First-principles data

## Hf$_{2}$GaC (space group R3m, no. 160)
PET-OMAD-S (machine-learned potential) results
unit cell volume (hexagonal axes, Z = 3): 191.7 Å³

## In$_{4}$P$_{2}$AsSb (space group R3m, no. 160)
DFT-PBE results
unit cell volume (hexagonal axes): 711.0 Å³
number of formula units Z: 3

## hexagonal Ra2FeMoO6 (space group P-6m2, no. 187)
DFT-r2SCAN results
unit cell volume (20 atoms): 296.2 Å³

## Ga$_{2}$AlPAs$_{2}$ (space group Imm2, no. 44)
DFT-r2SCAN results
unit cell volume (12 atoms): 263.4 Å³
volume per atom: 21.95 Å³